Calculated properties

compound, symmetry, case, functional, result
Cs2LiGaF6, "P-3m1, #164", -, hybrid DFT (HSE06), calculated band gap 8.6 eV
ZrTaCN, P3m1, -, DFT (PBEsol), "resistivity times mean free path, ρλ (mean over directions) 17.91 10⁻¹⁶ Ω m²; resistivity times mean free path, ρλ (in the basal plane) 24.97 10⁻¹⁶ Ω m²; resistivity times mean free path, ρλ (along c) 11.45 10⁻¹⁶ Ω m²; Poisson's ratio (Hill average) 0.258; longitudinal speed of sound in a polycrystal 6.900 km/s; transverse speed of sound in a polycrystal 3.940 km/s"
Al3Ag, "P4/mmm, #123", keeping the Ru3Ag lattice, DFT (PBE), calculated band gap 0.0 eV
La2SnTe3, "P4_2/nmc, #137", -, HSEsol, formation energy -1.5 eV per atom
Ca4PNCl2, "R-3m, #166", -, r²SCAN+rVV10, density 2.65 g/cm³; energy above competing phases 86 meV/atom; cohesive energy 4.33 eV/atom
ThZrO4, "C2/c, #15", -, hybrid DFT (HSE06), net magnetic moment 0.0 μB per atom
Na3CoC3O3, "P-62m, #189", -, DFT (r2SCAN), volume 15 Å³ per atom
Au2I5Br, "P1, #1", -, r²SCAN+rVV10, lattice energy 160.9 kJ/mol
Hf2NbC2N, "P3m1, #156", keeping the Hf2ZrC2N lattice, DFT (r2SCAN), "density of states within about 0.2 eV of the Fermi level 0.253 states/eV per atom; Drude plasma energy (mean over directions) 4.173 eV; Drude plasma energy (in the basal plane) 4.676 eV; Drude plasma energy (along c) 2.917 eV; resistivity times mean free path, ρλ (mean over directions) 17.41 10⁻¹⁶ Ω m²; resistivity times mean free path, ρλ (in the basal plane) 14.27 10⁻¹⁶ Ω m²"
BiCdO2Cl, "P2_1/m, #11", -, r²SCAN+U, net magnetic moment 0.0 μB per atom
Na2HgSiTe4, "I-42m, #121", -, hybrid DFT (HSE06), net magnetic moment 0.0 μB per atom
scheelite-type HfGeO4, -, -, r²SCANh, calculated least direct gap 6.18 eV; density 8.50 g/cm³; energy above competing phases -20 meV/atom
sulvanite-type Cu3TaS4, -, "substitutional Br on the S site (Br_S), on 1 of 16 sublattice sites", DFT (PBEsol), largest spin moment on one atom 0.350 μB
ullmannite-type PdSbS, P213, -, DFT (PBEsol), logarithmic mean energy of the phonons that couple 17.8 meV; London penetration depth without defects 89 nm; coherence length without defects 611 nm; product of λ and the phonons' mean square energy 223 meV²
LuPtIn, "P-62m, #189", -, DFT (PBE), formation energy -1.0 eV per atom
Na, "Im-3m, #229", relaxed from bcc, MS2, density of states within about 0.4 eV of the Fermi level 0.452 states/eV per atom